Within r2SCAN, tantalum replacing titanium in orthorhombic perovskite TiCaO₃ (dopant: Ta, 25%) is found to have a cell length a of 5.499 angstrom, a lattice parameter b of 7.702 angstrom, a lattice parameter c of 5.402 angstrom, an average distance from the impurity site to the 6 nearest atoms of 1.982 angstrom and a relative change in mean atomic volume of 2.664 %.

SnInAu₈Pd₂ (space group P1̄, #2) ((001) biaxial strain, ε = -0.75%) was studied in r2SCAN, where its cell length a equals 5.211 angstrom, its lattice parameter b equals 6.267 angstrom, its lattice parameter c equals 7.123 angstrom, its crystal density equals 15.82 g/cm^3, its average distance from each atom to its closest neighbor equals 2.809 angstrom and its shortest center-to-vertex distance in the Sn coordination polyhedron equals 2.800 angstrom.